{"compound": "CuFeO2", "space_group": "C2/m, #12", "method": "SevenNet-0 (machine-learned potential)", "remark": "doubtful", "volume of the conventional unit cell (8 atoms) [Å³]": 94.11}
{"compound": "BaSrRu2O6", "space_group": "Amm2", "method": "SevenNet-0 (machine-learned potential)", "cell volume V [Å³]": 263.1, "number of formula units Z": 2, "volume per atom [Å³]": 13.15}
{"compound": "ZrV2Si6", "space_group": "C222, #21", "method": "DFT (PBE)", "cell volume [Å³]": 255.2, "number of formula units Z": 2}
{"compound": "ZrVN", "space_group": "Pmn21", "method": "DFT (PBE)", "volume of the conventional unit cell [Å³]": 79.28, "number of formula units Z": 2}
{"compound": "KLiSe2", "space_group": "P63/mmc, #194", "method": "MACE-MPA-0+D3(BJ) (machine-learned potential)", "unit cell volume (8 atoms) [Å³]": 201.8}
{"compound": "SrLa2", "space_group": "P-3m1, #164", "method": "DFT (r2SCAN)", "unit cell volume (3 atoms) [Å³]": 133.1}
{"compound": "SbSeCl", "space_group": "Cm", "method": "rVV10", "unit cell volume (Z = 8) [Å³]": 690.9}
{"compound": "LuScSb2", "space_group": "I41/amd, #141", "method": "r2SCAN+rVV10", "cell volume (16 atoms) [Å³]": 424.2}
{"compound": "MgAg2Zn", "space_group": "Fm-3m, #225", "method": "vdW-DF-C09", "unit cell volume [Å³]": 260.4, "number of formula units Z": 4, "volume per atom [Å³]": 16.27}
{"compound": "AgRhO2", "space_group": "P63/mmc", "method": "DFT (r2SCAN)", "unit cell volume [Å³]": 102.0, "number of formula units Z": 2, "volume per atom [Å³]": 12.75}
{"compound": "V4AlC2P", "space_group": "P-6m2", "method": "DFT (PBEsol)", "unit cell volume (8 atoms) [Å³]": 90.02}
{"compound": "Ga5In3N8", "space_group": "P3m1, #156", "method": "r2SCAN+rVV10", "unit-cell volume (16 atoms) [Å³]": 205.0}
{"compound": "AgCd2AlTe4", "space_group": "I-42m, #121", "method": "PBE0", "unit cell volume [Å³]": 527.6, "number of formula units Z": 2}
{"compound": "cubic NbC", "method": "SCAN", "unit cell volume [Å³]": 91.12, "number of atoms in the cell": 8}
{"compound": "SnO2", "space_group": "I4/m, #87", "method": "rigid-ion Morse (force field)", "cell volume V [Å³]": 361.2, "number of formula units Z": 8}
{"compound": "SbPO4", "space_group": "P21/m, #11", "method": "HSE06+D3", "unit-cell volume (12 atoms) [Å³]": 160.3}
{"compound": "BaSrZrTiO6", "space_group": "Pm, #6", "method": "rigid-ion Morse (force field)", "remark": "doubtful", "conventional cell volume [Å³]": 134.9, "number of formula units Z": 1}
{"compound": "AgTaO3", "space_group": "R-3c", "method": "DFT (r2SCAN)", "cell volume V (hexagonal axes, 30 atoms) [Å³]": 364.6, "volume per atom [Å³]": 12.15}
{"compound": "HfTa2VS8", "space_group": "P2/m, #10", "method": "r2SCAN+D3(BJ)", "cell volume V [Å³]": 238.4, "number of atoms in the cell": 12}
{"compound": "WRh5", "space_group": "P-62m", "method": "MACE-MPA-0 (machine-learned potential)", "cell volume V (6 atoms) [Å³]": 85.70, "volume per atom [Å³]": 14.28}
{"compound": "GeC", "space_group": "P2/m, #10", "method": "DFT (PBEsol)", "remark": "doubtful: it relaxed to a cell whose proportions differ from the given one's by over 8%", "unit-cell volume (Z = 2) [Å³]": 65.21}
{"compound": "ZrOS", "space_group": "P3m1, #156", "method": "vdW-DF", "cell volume V [Å³]": 56.59, "number of atoms in the cell": 3}
{"compound": "C9H3Cl2NO2S", "space_group": "C2/c", "method": "HSE06+D3(BJ)", "unit-cell volume [Å³]": 1888, "number of atoms in the cell": 144}
{"compound": "BaCaSn", "space_group": "Pnma", "method": "DFT (r2SCAN)", "volume of the conventional unit cell [Å³]": 457.8, "number of formula units Z": 4}
{"compound": "TiV2NbO8", "space_group": "Cmm2", "method": "PET-OMat-S (machine-learned potential)", "unit-cell volume (Z = 2) [Å³]": 265.6}
{"compound": "WMoRh6", "space_group": "P-6m2", "method": "DFT (PBEsol)", "cell volume V [Å³]": 111.0, "number of formula units Z": 1, "volume per atom [Å³]": 13.87}
{"compound": "BaCaAu2", "space_group": "Fm-3m, #225", "method": "DFT (PBEsol)", "volume of the unit cell [Å³]": 428.1, "number of formula units Z": 4, "volume per atom [Å³]": 26.75}
{"compound": "Y3O", "space_group": "R-3c, #167", "method": "DFT (r2SCAN)", "cell volume V (hexagonal axes, Z = 6) [Å³]": 559.9, "volume per atom [Å³]": 23.33}
{"compound": "K2Nb2MoO6", "space_group": "Amm2, #38", "method": "DFT (r2SCAN)", "unit cell volume (Z = 2) [Å³]": 291.7}
{"compound": "coesite (SiO2)", "space_group": "C2/c", "method": "rigid-ion Morse (force field)", "volume of the unit cell (Z = 16) [Å³]": 554.6}
{"compound": "quartz-type GaPO4", "method": "DFT (r2SCAN)", "unit cell volume [Å³]": 230.9, "number of formula units Z": 3}
{"compound": "LuBi2N3", "space_group": "Immm, #71", "method": "MACE-MPA-0 (machine-learned potential)", "conventional cell volume [Å³]": 191.5, "number of atoms in the cell": 12}